First-principles data

Compound, Space group, Theory, Result
Ba3V2O7, No. 139, r2SCAN+U, electron mass m* in the basal (ab) plane 4.8 m_e; electron effective mass along [001] 3.1 m_e
GaSnCl3, R-3, r2SCAN+rVV10, electron mass m* in the basal (ab) plane 1.1 m_e; electron effective mass along [001] 0.67 m_e
Cs2CuCdCl6, No. 139, r2SCAN+rVV10, electron mass m* in the basal (ab) plane 2.6 m_e
ZnFeO3, No. 2, r2SCAN+U, m_e* at 21° from the (010) plane normal 2.4 m_e; m_e* at 5° from c 8.3 m_e; electron effective mass at 3° from the normal to the bc plane 20 m_e
Na2SiN2, Pbcn, DFT (r2SCAN), electron effective mass along [001] 0.34 m_e; electron effective mass along [010] 0.39 m_e; electron effective mass m_e* along the a direction 0.47 m_e
Cd2AsCl, No. 51, r2SCAN+rVV10, electron effective mass along [010] 0.12 m_e; electron effective mass m_e* along the a direction 0.20 m_e; electron effective mass along [001] 0.24 m_e
RbPuGeS3, P21/m, r2SCAN+rVV10, electron effective mass along [010] 0.26 m_e; effective mass of electrons at an angle of 2° to the crystallographic a axis 7.5 m_e; m_e* (2° from c*) 24 m_e
ZrTiMoO6, No. 7, r2SCAN+U, m_e* at 8° from [10−1] 0.55 m_e; electron effective mass along [010] 1.9 m_e; electron effective mass at 27° from the normal to the bc plane 3.4 m_e
metamunirite (sodium metavanadate), -, DFT (r2SCAN), electron effective mass along [010] 2.4 m_e; electron effective mass along [001] 17 m_e; electron effective mass m_e* along the a direction 25 m_e
Hg3GeS2F6, No. 164, r2SCAN+rVV10, electron mass m* in the basal (ab) plane 0.56 m_e; electron effective mass along [001] 0.89 m_e
Sr2YbSbBr3, No. 123, r2SCAN+rVV10, electron mass m* in the basal (ab) plane 0.51 m_e; electron effective mass along [001] 0.33 m_e
KCl5, Cm, r2SCAN+rVV10, m_e* at 2° from [101] 1.1 m_e; electron effective mass along [010] 8.0 m_e